Simulation summary

Within r²SCAN, Sr$_2$NiTeO$_6$ [I4/m] (remark: not the ground state) is found to have a unit cell volume (20 atoms) of 247.4 Å³ and a volume per atom of 12.37 Å³.

Within r2SCAN+D3(BJ), HfTiGeSi$_3$ [C2] is found to have a unit cell volume of 182.4 Å³ and a number of formula units Z of 2.

TiGaO$_3$ [R3c] was studied in GGA-PBEsol, where its unit cell volume (hexagonal axes, 30 atoms) equals 305.9 Å³.

Within PET-OMAD-S (machine-learned potential), TiIr$_3$O$_8$ [C2/m] is found to have a unit cell volume of 253.0 Å³ and a number of atoms in the cell of 24.

B2 VRu was studied in r²SCAN, where its unit cell volume equals 26.61 Å³ and its number of atoms in the cell equals 2.

rhombohedral BaTiO$_3$ was studied in GGA-PBE, where its unit cell volume (hexagonal axes, Z = 3) equals 201.5 Å³.

VSiC$_2$ [P6$_3$mc] was studied in GGA-PBEsol, where its unit cell volume (Z = 2) equals 86.53 Å³.

Within PET-OMat-S (machine-learned potential), FeSi-type CoSi is found to have a unit cell volume of 86.88 Å³ and a number of formula units Z of 4.

PdH [Fm-3m] was studied in AM05, where its unit cell volume (Z = 4) equals 67.20 Å³.

W3Mo [P2/m] was studied in revTPSS, where its unit cell volume (4 atoms) equals 63.01 Å³.

Cl2CsNa [R-3m] was studied in PET-OMAD-S (machine-learned potential), where its unit cell volume (hexagonal axes) equals 363.9 Å³, its number of formula units Z equals 3 and its volume per atom equals 30.32 Å³.

Pt$_6$Cu$_5$Sb [Immm] was studied in PET-OMat-S (machine-learned potential), where its unit cell volume equals 348.0 Å³ and its number of atoms in the cell equals 24.

fcc Ir was studied in GGA-PBE, where its unit cell volume equals 57.81 Å³, its number of atoms in the cell equals 4 and its volume per atom equals 14.45 Å³.

Within GGA-PBEsol, Mo$_2$Rh [Cmme] is found to have a unit cell volume (Z = 4) of 177.7 Å³.

Fr2Li2Hg2TeSe3 [C2] was studied in GGA-PBEsol, where its unit cell volume equals 590.3 Å³ and its number of atoms in the cell equals 20.

Within HSE, Tl$_2$Cd$_2$TeO$_6$ [C2/m] is found to have a unit cell volume (22 atoms) of 368.5 Å³.

Zr$_2$C [P-3m1] was studied in GGA-PBEsol, where its unit cell volume equals 50.48 Å³ and its number of atoms in the cell equals 3.

Within r2SCAN+U, FeRuSb$_2$O$_8$ [Imm2] is found to have a unit cell volume of 269.0 Å³ and a number of atoms in the cell of 24.

Within r²SCAN, K$_2$CuCl$_2$F$_2$ [Cmce] is found to have a unit cell volume (28 atoms) of 562.2 Å³.

Within r²SCAN, Ti3NSe3 [P21/m] is found to have a unit cell volume of 240.0 Å³ and a number of atoms in the cell of 14.

SrAg$_5$Cd [I-4m2] was studied in SevenNet-l3i5 (machine-learned potential), where its unit cell volume equals 303.0 Å³ and its number of atoms in the cell equals 14.

Within HSE, CaCrOSe [Pmn2$_1$] (remark: doubtful: it relaxed to a cell whose proportions differ from the given one's by over 8%) is found to have a unit cell volume of 156.9 Å³, a number of formula units Z of 2 and a volume per atom of 19.61 Å³.

Sn$_2$IF$_3$ [Cmcm] was studied in r²SCAN, where its unit cell volume equals 553.0 Å³ and its number of formula units Z equals 4.

Within r²SCAN, Ta$_2$NbC$_3$ [I4/mmm] is found to have a unit cell volume of 133.9 Å³ and a number of formula units Z of 2.